With r2SCAN meta-GGA, we obtain for MgAuZn (space group #63) a unit cell volume of 210.1 Å³ and a number of atoms in the cell of 12.
With r2SCAN meta-GGA, we obtain for CoNiSi2 (space group #31) a unit-cell volume (8 atoms) of 93.52 Å³ and a volume per atom of 11.69 Å³.
With HSE06 hybrid DFT, we obtain for Pt5Sn2 (space group P4/mmm) a unit cell volume (7 atoms) of 122.0 Å³.
Calculations on ScAlN2 (space group P3m1) with DFT (PBE) yield a conventional cell volume (4 atoms) of 50.20 Å³.
Calculations on Ta2MoNi (space group #123) with vdW-DF3-opt1 yield a unit cell volume (4 atoms) of 61.18 Å³ and a volume per atom of 15.30 Å³.
Calculations on NaClF4 (space group #12) with r2SCAN meta-GGA yield a cell volume V of 166.9 Å³ and a number of formula units Z of 2.
With MACE-MPA-0 (machine-learned potential), we obtain for NaCl-type gallium arsenide a conventional cell volume of 151.6 Å³, a number of atoms in the cell of 8 and a volume per atom of 18.96 Å³.
Calculations on MgZn4HgSe4Te2 (space group #8) with SevenNet-l3i5 (machine-learned potential) yield a cell volume of 656.6 Å³ and a number of atoms in the cell of 24.
Calculations on La2CoNi7Zn2 (space group #187) with PET-OMat-S (machine-learned potential) yield a volume of the conventional unit cell (Z = 1) of 178.1 Å³.
With DFT (PBEsol), we obtain for BeCu2I4 (space group #121) a conventional cell volume (Z = 2) of 400.9 Å³.
Calculations on Ba2BiSbO6 (space group #148) with r2SCAN meta-GGA yield a conventional cell volume (hexagonal axes, 30 atoms) of 471.6 Å³.
Calculations on La4CuAg (space group #123) with r2SCAN meta-GGA yield a unit cell volume (Z = 1) of 181.5 Å³.
With rev-vdW-DF2, we obtain for TiSnSSe3 (space group #8) a unit cell volume of 286.6 Å³ and a number of formula units Z of 2.
Calculations on Ca2NiLi3Ga4 (space group #115) with r2SCAN meta-GGA yield a unit cell volume of 187.3 Å³ and a number of formula units Z of 1.
With r2SCAN meta-GGA, we obtain for BaInO3 (space group #221) a unit-cell volume of 75.70 Å³ and a number of formula units Z of 1.
With r2SCAN meta-GGA, we obtain for DyCu2Al3 (space group #191) a volume of the conventional unit cell of 97.98 Å³ and a number of formula units Z of 1.
With r2SCAN meta-GGA, we obtain for V4InGeN2 (space group #187) a unit cell volume (8 atoms) of 98.41 Å³.
With HSE06+D3(BJ), we obtain for SnWS3Se (space group #160) a cell volume (hexagonal axes) of 351.4 Å³ and a number of atoms in the cell of 18.
With PET-OMAD-S+D3(BJ) (machine-learned potential), we obtain for In2Al5PAs6 (space group #8) a unit cell volume of 649.5 Å³ and a number of atoms in the cell of 28.
With r2SCAN meta-GGA, we obtain for CaAu2InGa (space group #129) a volume of the unit cell of 221.5 Å³ and a number of formula units Z of 2.
Calculations on MnCu7 (space group #225) with r2SCAN meta-GGA yield a cell volume V of 380.8 Å³, a number of formula units Z of 4 and a volume per atom of 11.90 Å³.
With DFT (PBE), we obtain for HgSiAsBi (space group #160) a volume of the unit cell (hexagonal axes) of 361.2 Å³, a number of formula units Z of 3 and a volume per atom of 30.10 Å³.
Calculations on InGa3O6 (space group #2) with HSE06 hybrid DFT yield a volume of the conventional unit cell of 228.6 Å³, a number of formula units Z of 2 and a volume per atom of 11.43 Å³.
Calculations on wurtz-stannite Li2CdSiS4 with r2SCAN meta-GGA yield a unit cell volume of 330.6 Å³ and a number of atoms in the cell of 16.
With r2SCAN meta-GGA, we obtain for NiAuSn2 (space group P-3m1) a unit cell volume of 78.14 Å³ and a number of atoms in the cell of 4.
Calculations on MgBe2Te3 (space group Cmc21) with r2SCAN+rVV10 yield a cell volume V of 618.0 Å³, a number of atoms in the cell of 24 and a volume per atom of 25.75 Å³.
Calculations on Cu2HgPbS3Se (space group #8) with vdW-DF2 yield a volume of the unit cell (Z = 2) of 419.8 Å³.
With vdW-DF-cx, we obtain for spinel trinickel tetrasulfide a unit cell volume of 818.2 Å³ and a number of atoms in the cell of 56.
With WC, we obtain for Ag2InBO4 (space group #82) a unit cell volume of 198.9 Å³ and a number of atoms in the cell of 16.
With GFN1-xTB (tight binding), we obtain for face-centered cubic platinum a unit cell volume of 69.27 Å³ and a number of atoms in the cell of 4.
With r2SCAN+rVV10, we obtain for Ba2NpCl8 (space group #12) a cell volume V (22 atoms) of 591.8 Å³.
Calculations on CdSnSiGeO7 (space group P1) with DFT (PBE) yield a unit cell volume (Z = 1) of 142.3 Å³.